Simulation summary

MgZn3Se4 [I-42m], (102) surface, ending in MgZn3Se4 over MgZn3Se4 by r2SCAN meta-GGA → surface energy 0.5 J/m2
Mg29Ga2Te32(001) slab [P-42m, tetragonal] by r2SCAN+rVV10 → surface energy 0.7 J/m2
SmMnSi2(010) slab [Cmcm, orthorhombic] by r2SCAN meta-GGA → surface energy 1.3 J/m2
Ti4CN(001) slab [P2_1/c, monoclinic], terminated by 2 Ti, with CN beneath by r2SCAN meta-GGA → surface energy 2.8 J/m2
Ta3MoNi2(011) slab [Fmm2, orthorhombic], spin-unpolarized by r2SCAN meta-GGA → surface energy 3.0 J/m2
TiIr3Al2 [P4/mmm], (102) surface by r2SCAN meta-GGA → surface energy 2.5 J/m2
InP3N6(001) slab [I-42d, tetragonal] by r2SCAN meta-GGA (remark: may be polar) → surface energy 2.0 J/m2
ordered Ga0.5Al0.5P(001) slab [P-4m2, tetragonal] by r2SCAN meta-GGA → surface energy 1.2 J/m2
YAgSe2(001) slab [P2_12_12_1, orthorhombic], Se-terminated, with YAg, Se and Se beneath by r2SCAN meta-GGA → surface energy 0.5 J/m2
Y3N2 [R-3m], (0001) surface by r2SCAN+rVV10 → surface energy 1.2 J/m2
Pt6Si5 [P21/m], (20-1) surface by r2SCAN meta-GGA → surface energy 1.7 J/m2
NaBeAsO4(101) slab [I-4, tetragonal] by r2SCAN meta-GGA → surface energy 0.7 J/m2